r²SCAN run on Ag2 Ba1 S4 Sn1 in I222, #23 finished: Frohlich coupling (hole) = 1.5, Frohlich coupling (electron) = 1.3